DFT results

GdSb2 [Cmce, orthorhombic] by r2SCAN+rVV10 => volume of the conventional unit cell (24 atoms) 670.1 Å³
Zr2Mo2C3As [P63/mmc, hexagonal] by DFT-PBEsol => volume of the conventional unit cell 203.8 Å³, number of atoms in the cell 16
AgCo7O8 [R-3m, rhombohedral] by DFT-PBE => volume of the conventional unit cell (hexagonal axes) 466.5 Å³, number of atoms in the cell 48
TlHg2SbTe4 [P-3m1, trigonal] by r2SCAN+rVV10 => volume of the conventional unit cell (Z = 1) 275.4 Å³
RhNiP [F-43m, cubic] by DFT-PBEsol => volume of the conventional unit cell (12 atoms) 152.9 Å³
BeCdSn2P4 [I-4, tetragonal] by PBEsol+D3 => volume of the conventional unit cell (16 atoms) 346.9 Å³
CuAgGa2Br8 [C2, monoclinic] by DFT (LDA) => volume of the conventional unit cell (24 atoms) 671.3 Å³
CsHgSb [R3m, rhombohedral] by PET-OMat-S (machine-learned potential) => volume of the conventional unit cell (hexagonal axes, 9 atoms) 403.3 Å³
tetradymite-type Bi2SeTe2 [R-3m] by PBE+D3 => volume of the conventional unit cell (hexagonal axes, 15 atoms) 490.8 Å³, volume per atom 32.72 Å³
monoclinic yttrium oxide [C2/m, monoclinic] by DFT-r2SCAN => volume of the conventional unit cell 412.5 Å³, number of formula units Z 6
C10H7N3 [P-1, triclinic] by PET-MAD-S 1.6+D3(BJ) (machine-learned potential) => volume of the conventional unit cell 412.4 Å³, number of atoms in the cell 40
Ni4CuGa3 [P4/mmm, tetragonal] by DFT-r2SCAN => volume of the conventional unit cell (8 atoms) 93.12 Å³, volume per atom 11.64 Å³